rhombohedral ZnFe3C (R-3m, rhombohedral)
functional: r²SCAN
energy above hull (E_hull): 97 meV/atom
crystal binding energy relative to isolated atoms: 4.53 eV/atom
density of states at the Fermi level: 0.34 per eV per atom
unrenormalized Sommerfeld coefficient γ_0: 3.95 mJ/(mol K²)
crystal density: 7.18 g/cm3

Co69P20Mo6B5 metallic glass
functional: r²SCAN
remark: a learned potential made the glass
phonon contribution to the entropy at 300 K: 3.21 k_B per atom
phonon zero-point energy: 43.9 meV/atom

monoclinic InPd4Ni (C2/m, monoclinic)
functional: r²SCAN
energy above hull (E_hull): 89 meV/atom
crystal binding energy relative to isolated atoms: 4.16 eV/atom
density of states at the Fermi level: 0.53 per eV per atom
unrenormalized Sommerfeld coefficient γ_0: 7.44 mJ/(mol K²)
crystal density: 11.02 g/cm3

monoclinic BiAu2BaP (P21/m, monoclinic)
functional: r²SCAN+rVV10
energy above hull (E_hull): 25 meV/atom
crystal binding energy relative to isolated atoms: 3.79 eV/atom
density of states at the Fermi level: 0.18 per eV per atom
unrenormalized Sommerfeld coefficient γ_0: 2.05 mJ/(mol K²)
crystal density: 9.89 g/cm3
energy of formation including the spin-orbit interaction: -0.594 eV/atom

MnPd6Pt2 (C2/m)
functional: r²SCAN
energy above hull (E_hull): 24 meV/atom
crystal binding energy relative to isolated atoms: 4.54 eV/atom
density of states at the Fermi level: 1.39 per eV per atom
unrenormalized Sommerfeld coefficient γ_0: 29.61 mJ/(mol K²)
crystal density: 13.39 g/cm3
energy of formation including the spin-orbit interaction: -0.188 eV/atom

hexagonal LaSr3 (P63/mmc, hexagonal)
functional: r²SCAN
energy above hull (E_hull): 103 meV/atom
crystal binding energy relative to isolated atoms: 2.23 eV/atom
density of states at the Fermi level: 1.41 per eV per atom
unrenormalized Sommerfeld coefficient γ_0: 13.28 mJ/(mol K²)
crystal density: 3.28 g/cm3

orthorhombic Al3Ir2Ti (Pmc21, orthorhombic)
functional: r²SCAN
energy above hull (E_hull): 93 meV/atom
crystal binding energy relative to isolated atoms: 5.81 eV/atom
density of states at the Fermi level: 0.20 per eV per atom
unrenormalized Sommerfeld coefficient γ_0: 2.82 mJ/(mol K²)
crystal density: 9.43 g/cm3
energy of formation including the spin-orbit interaction: -0.846 eV/atom

Fe39B25Co21Y15 metallic glass
functional: r²SCAN
remark: a learned potential made the glass
phonon contribution to the entropy at 300 K: 3.18 k_B per atom
phonon zero-point energy: 48.9 meV/atom

ZrPd2Cu (I4/mmm)
functional: r²SCAN
energy above hull (E_hull): 24 meV/atom
crystal binding energy relative to isolated atoms: 5.06 eV/atom
density of states at the Fermi level: 0.39 per eV per atom
unrenormalized Sommerfeld coefficient γ_0: 3.68 mJ/(mol K²)
crystal density: 9.85 g/cm3

monoclinic Mo2Nb6Ta (C2/m, monoclinic)
functional: r²SCAN
energy above hull (E_hull): 5 meV/atom
crystal binding energy relative to isolated atoms: 6.50 eV/atom
density of states at the Fermi level: 1.03 per eV per atom
unrenormalized Sommerfeld coefficient γ_0: 21.78 mJ/(mol K²)
crystal density: 9.86 g/cm3
energy of formation including the spin-orbit interaction: -0.075 eV/atom

tetragonal Ga4Au3PtY2 (P-4m2, tetragonal)
functional: r²SCAN
energy above hull (E_hull): 33 meV/atom
crystal binding energy relative to isolated atoms: 4.30 eV/atom
density of states at the Fermi level: 0.46 per eV per atom
unrenormalized Sommerfeld coefficient γ_0: 10.8 mJ/(mol K²)
crystal density: 10.71 g/cm3
energy of formation including the spin-orbit interaction: -0.761 eV/atom

monoclinic Cr2ScYSi2C (Cm, monoclinic)
functional: r²SCAN
energy above hull (E_hull): 38 meV/atom
crystal binding energy relative to isolated atoms: 5.14 eV/atom
density of states at the Fermi level: 0.37 per eV per atom
unrenormalized Sommerfeld coefficient γ_0: 6.09 mJ/(mol K²)
crystal density: 4.63 g/cm3

orthorhombic Ir5CoFe6 (Immm, orthorhombic)
functional: r²SCAN
energy above hull (E_hull): 48 meV/atom
crystal binding energy relative to isolated atoms: 5.85 eV/atom
density of states at the Fermi level: 0.78 per eV per atom
unrenormalized Sommerfeld coefficient γ_0: 22.1 mJ/(mol K²)
crystal density: 14.1 g/cm3
energy of formation including the spin-orbit interaction: -0.149 eV/atom

Cd2Ge2As3P (C2)
functional: r²SCAN+rVV10
phonon entropy at 50 K: 42.4 J/(mol K)
phonon entropy at 100 K: 105.6 J/(mol K)
phonon entropy at 200 K: 208.8 J/(mol K)
phonon entropy at 298 K: 280.0 J/(mol K)
phonon entropy at 600 K: 414.4 J/(mol K)
phonon entropy at 1000 K: 515.2 J/(mol K)

YTiPt4Al2 (P-6m2), on the lattice of YScPt4Al2
functional: PBEsol+DMFT
Sommerfeld coefficient: 13.016 mJ/(mol K²)

A15 Nb3Sb
functional: PBEsol+DMFT
Sommerfeld coefficient: 4.148 mJ/(mol K²)
experiment: Sommerfeld coefficient 4.4 mJ/(mol K²) (A15, heat capacity)